DFT results

Q: What does DFT-r2SCAN give for Ca1 Mg4 Pt2 Sr1 in Amm2?
A: The bare intraband plasma frequency ħω_p is 4.39 eV, the minimum unscreened plasma energy over polarizations is 3.50 eV, the ħω of the lowest plasmon is 7.79 eV, the Q_LSP (−ε′/ε″) at 633 nm is 0.95, the solar absorptance αs (opaque) is 32 % and the visible light transmittance of a 10 nm film is 40 %.

Q: What does DFT-r2SCAN give for Ba6Cd2In in Fmmm?
A: The bare intraband plasma frequency ħω_p is 2.78 eV, the minimum unscreened plasma energy over polarizations is 2.38 eV, the ħω of the lowest plasmon is 7.66 eV, the Q_LSP (−ε′/ε″) at 633 nm is 0.71, the solar absorptance αs (opaque) is 44 % and the visible light transmittance of a 10 nm film is 50 %.

Task: estimate the DFT-r2SCAN result for Ga1 Lu1 Pt1 in Pnma.
Answer: bare intraband plasma frequency ħω_p 4.55 eV, minimum unscreened plasma energy over polarizations 3.69 eV, ħω of the lowest plasmon 14.83 eV, Q_LSP (−ε′/ε″) at 633 nm 0.13, solar absorptance αs (opaque) 41 % and visible light transmittance of a 10 nm film 37 %

Q: What does DFT-r2SCAN give for Fe6 Ge6 Lu1 in P6/mmm?
A: The bare intraband plasma frequency ħω_p is 2.33 eV, the minimum unscreened plasma energy over polarizations is 2.23 eV, the ħω of the lowest plasmon is 18.73 eV, the solar absorptance αs (opaque) is 46 %, the visible light transmittance of a 10 nm film is 22 % and the width of the energy range where the principal components of Re ε differ in sign is 0.00 eV.

Q: What does DFT-r2SCAN give for Cu1 Ga1 Mg1 Rh1 in Pmmm?
A: The bare intraband plasma frequency ħω_p is 6.42 eV, the minimum unscreened plasma energy over polarizations is 5.06 eV, the ħω of the lowest plasmon is 16.40 eV, the Q_LSP (−ε′/ε″) at 633 nm is 0.49, the solar absorptance αs (opaque) is 36 % and the visible light transmittance of a 10 nm film is 45 %.

Q: What does DFT-r2SCAN give for Ba2Au4GaSi3 in P-4m2?
A: The bare intraband plasma frequency ħω_p is 4.96 eV, the minimum unscreened plasma energy over polarizations is 4.13 eV, the ħω of the lowest plasmon is 12.16 eV, the Q_LSP (−ε′/ε″) at 633 nm is 0.28, the solar absorptance αs (opaque) is 40 % and the visible light transmittance of a 10 nm film is 30 %.

Task: estimate the DFT-r2SCAN result for Zr3NiCuAuAl3 in P-6.
Answer: bare intraband plasma frequency ħω_p 2.29 eV, minimum unscreened plasma energy over polarizations 1.59 eV, ħω of the lowest plasmon 15.92 eV, solar absorptance αs (opaque) 43 %, visible light transmittance of a 10 nm film 22 % and width of the energy range where the principal components of Re ε differ in sign 0.00 eV

Task: estimate the DFT-r2SCAN result for Co5 Pt1 in P6̄2m.
Answer: bare intraband plasma frequency ħω_p 6.07 eV, minimum unscreened plasma energy over polarizations 5.93 eV, Q_LSP (−ε′/ε″) at 633 nm 0.31, solar absorptance αs (opaque) 31 %, visible light transmittance of a 10 nm film 12 % and width of the energy range where the principal components of Re ε differ in sign 0.00 eV

Q: What does DFT-r2SCAN give for C1 La6 N2 O3 in C2/m?
A: The bare intraband plasma frequency ħω_p is 4.15 eV, the ħω of the lowest plasmon is 11.86 eV, the solar absorptance αs (opaque) is 61 %, the visible light transmittance of a 10 nm film is 79 %, the width of the energy range where the principal components of Re ε differ in sign is 0.00 eV and the ⟨ε2^inter⟩ (800–2500 nm) is 1.4.

Task: estimate the DFT-r2SCAN result for Sc4RuPd2Sn in R-3m.
Answer: bare intraband plasma frequency ħω_p 3.11 eV, minimum unscreened plasma energy over polarizations 2.97 eV, ħω of the lowest plasmon 12.95 eV, solar absorptance αs (opaque) 44 %, visible light transmittance of a 10 nm film 35 % and width of the energy range where the principal components of Re ε differ in sign 0.00 eV

Task: estimate the DFT-r2SCAN result for Cu6 Ga1 Zn5 in Cmmm.
Answer: bare intraband plasma frequency ħω_p 8.92 eV, minimum unscreened plasma energy over polarizations 8.74 eV, ħω of the lowest plasmon 13.75 eV, Q_LSP (−ε′/ε″) at 633 nm 2.0, solar absorptance αs (opaque) 21 % and visible light transmittance of a 10 nm film 44 %

Q: What does DFT-r2SCAN give for SrSc4Pd5 in P4/mmm?
A: The bare intraband plasma frequency ħω_p is 4.88 eV, the minimum unscreened plasma energy over polarizations is 2.72 eV, the ħω of the lowest plasmon is 10.53 eV, the Q_LSP (−ε′/ε″) at 633 nm is 0.73, the solar absorptance αs (opaque) is 38 % and the visible light transmittance of a 10 nm film is 52 %.

Task: estimate the DFT-r2SCAN result for Al1 La2 Pd2 in C2/c.
Answer: bare intraband plasma frequency ħω_p 2.70 eV, minimum unscreened plasma energy over polarizations 2.57 eV, ħω of the lowest plasmon 11.68 eV, Q_LSP (−ε′/ε″) at 633 nm 0.50, solar absorptance αs (opaque) 40 % and visible light transmittance of a 10 nm film 32 %

Task: estimate the DFT-r2SCAN result for Cu1 Hf3 Pd2 Zn3 in P6̄2m.
Answer: bare intraband plasma frequency ħω_p 3.46 eV, minimum unscreened plasma energy over polarizations 2.29 eV, ħω of the lowest plasmon 14.03 eV, Q_LSP (−ε′/ε″) at 633 nm 0.03, solar absorptance αs (opaque) 41 % and visible light transmittance of a 10 nm film 20 %

Q: What does DFT-r2SCAN give for Pd1 Pt2 W1 in P4/mmm?
A: The bare intraband plasma frequency ħω_p is 7.01 eV, the minimum unscreened plasma energy over polarizations is 5.30 eV, the Q_LSP (−ε′/ε″) at 633 nm is 0.15, the solar absorptance αs (opaque) is 30 %, the visible light transmittance of a 10 nm film is 14 % and the width of the energy range where the principal components of Re ε differ in sign is 0.00 eV.

Q: What does DFT-r2SCAN give for Pd16 S7 in I4̄3m?
A: The bare intraband plasma frequency ħω_p is 1.88 eV, the ħω of the lowest plasmon is 16.93 eV, the solar absorptance αs (opaque) is 49 %, the visible light transmittance of a 10 nm film is 34 % and the ⟨ε2^inter⟩ (800–2500 nm) is 33.

Task: estimate the DFT-r2SCAN result for Ti4GaPN2 in P-6m2.
Answer: bare intraband plasma frequency ħω_p 2.82 eV, ħω of the lowest plasmon 16.60 eV, solar absorptance αs (opaque) 43 %, visible light transmittance of a 10 nm film 19 %, width of the energy range where the principal components of Re ε differ in sign 0.00 eV and ⟨ε2^inter⟩ (800–2500 nm) 41

Q: What does DFT-r2SCAN give for Er1 In1 Pt4 in F4̄3m?
A: The bare intraband plasma frequency ħω_p is 3.78 eV, the ħω of the lowest plasmon is 13.19 eV, the solar absorptance αs (opaque) is 42 %, the visible light transmittance of a 10 nm film is 15 % and the ⟨ε2^inter⟩ (800–2500 nm) is 36.

Q: What does DFT-r2SCAN give for Ba1 Ca1 Ga1 in P4/nmm?
A: The bare intraband plasma frequency ħω_p is 1.88 eV, the minimum unscreened plasma energy over polarizations is 1.53 eV, the ħω of the lowest plasmon is 8.90 eV, the Q_LSP (−ε′/ε″) at 633 nm is 0.10, the solar absorptance αs (opaque) is 52 % and the visible light transmittance of a 10 nm film is 35 %.

Task: estimate the DFT-r2SCAN result for Ag1 Ba5 Ga2 in I4/mcm.
Answer: bare intraband plasma frequency ħω_p 1.64 eV, minimum unscreened plasma energy over polarizations 1.52 eV, ħω of the lowest plasmon 8.50 eV, Q_LSP (−ε′/ε″) at 633 nm 0.78, solar absorptance αs (opaque) 45 % and visible light transmittance of a 10 nm film 49 %

Task: estimate the DFT-r2SCAN result for La3PdPt2In3 in P-62m.
Answer: bare intraband plasma frequency ħω_p 3.45 eV, minimum unscreened plasma energy over polarizations 2.89 eV, ħω of the lowest plasmon 12.17 eV, Q_LSP (−ε′/ε″) at 633 nm 0.23, solar absorptance αs (opaque) 44 % and visible light transmittance of a 10 nm film 30 %

Q: What does DFT-r2SCAN give for Pt2 Rh2 Y5 in Cmce?
A: The bare intraband plasma frequency ħω_p is 2.30 eV, the minimum unscreened plasma energy over polarizations is 2.20 eV, the ħω of the lowest plasmon is 11.01 eV, the Q_LSP (−ε′/ε″) at 633 nm is 0.16, the solar absorptance αs (opaque) is 42 % and the visible light transmittance of a 10 nm film is 27 %.

Q: What does DFT-r2SCAN give for Al8 Ba3 La1 in R3m?
A: The bare intraband plasma frequency ħω_p is 4.09 eV, the minimum unscreened plasma energy over polarizations is 3.81 eV, the ħω of the lowest plasmon is 11.50 eV, the Q_LSP (−ε′/ε″) at 633 nm is 0.33, the solar absorptance αs (opaque) is 36 % and the visible light transmittance of a 10 nm film is 22 %.

Task: estimate the DFT-r2SCAN result for Sc6AsN2S3 in C2/m.
Answer: bare intraband plasma frequency ħω_p 2.63 eV, minimum unscreened plasma energy over polarizations 2.08 eV, ħω of the lowest plasmon 19.12 eV, solar absorptance αs (opaque) 60 %, visible light transmittance of a 10 nm film 58 % and width of the energy range where the principal components of Re ε differ in sign 0.09 eV

Task: estimate the DFT-r2SCAN result for Ag2 Au15 Ba2 in R3̄m.
Answer: bare intraband plasma frequency ħω_p 3.95 eV, minimum unscreened plasma energy over polarizations 3.63 eV, Q_LSP (−ε′/ε″) at 633 nm 1.1, solar absorptance αs (opaque) 32 %, visible light transmittance of a 10 nm film 44 % and width of the energy range where the principal components of Re ε differ in sign 0.00 eV

Task: estimate the DFT-r2SCAN result for SrMgPt2Al2 in P-3m1.
Answer: bare intraband plasma frequency ħω_p 5.79 eV, minimum unscreened plasma energy over polarizations 2.86 eV, ħω of the lowest plasmon 2.72 eV, width of the transparency window above the plasmon 0.00 eV, Q_LSP (−ε′/ε″) at 633 nm 0.28 and solar absorptance αs (opaque) 35 %

Q: What does DFT-r2SCAN give for Ge7 Nb10 in P3̄1m?
A: The bare intraband plasma frequency ħω_p is 2.74 eV, the ħω of the lowest plasmon is 20.61 eV, the solar absorptance αs (opaque) is 42 %, the visible light transmittance of a 10 nm film is 24 %, the width of the energy range where the principal components of Re ε differ in sign is 0.00 eV and the ⟨ε2^inter⟩ (800–2500 nm) is 46.

Task: estimate the DFT-r2SCAN result for C2 O1 Ti3 in C2/m.
Answer: bare intraband plasma frequency ħω_p 4.62 eV, minimum unscreened plasma energy over polarizations 4.10 eV, ħω of the lowest plasmon 11.50 eV, solar absorptance αs (opaque) 47 %, visible light transmittance of a 10 nm film 54 % and width of the energy range where the principal components of Re ε differ in sign 0.00 eV

Task: estimate the DFT-r2SCAN result for Ni2 Te1 Y6 in Immm.
Answer: bare intraband plasma frequency ħω_p 1.58 eV, minimum unscreened plasma energy over polarizations 1.28 eV, ħω of the lowest plasmon 13.76 eV, Q_LSP (−ε′/ε″) at 633 nm 0.03, solar absorptance αs (opaque) 45 % and visible light transmittance of a 10 nm film 32 %

Task: estimate the DFT-r2SCAN result for Pt8Cu2Ga in C2/m.
Answer: bare intraband plasma frequency ħω_p 3.34 eV, minimum unscreened plasma energy over polarizations 3.20 eV, Q_LSP (−ε′/ε″) at 633 nm 0.51, solar absorptance αs (opaque) 31 %, visible light transmittance of a 10 nm film 16 % and width of the energy range where the principal components of Re ε differ in sign 0.00 eV

Q: What does r2SCAN+rVV10 give for holmium tritelluride (HoTe₃) in Cmcm?
A: The bare intraband plasma frequency ħω_p is 5.99 eV, the minimum unscreened plasma energy over polarizations is 0.63 eV, the ħω of the lowest plasmon is 16.78 eV, the Q_LSP (−ε′/ε″) at 633 nm is 1.3 and the solar absorptance αs (opaque) is 42 %.

Q: What does DFT-r2SCAN give for Al4 Ge1 Pt3 Y2 in P4̄m2?
A: The bare intraband plasma frequency ħω_p is 4.80 eV, the minimum unscreened plasma energy over polarizations is 2.77 eV, the ħω of the lowest plasmon is 16.32 eV, the Q_LSP (−ε′/ε″) at 633 nm is 0.29, the solar absorptance αs (opaque) is 37 % and the visible light transmittance of a 10 nm film is 28 %.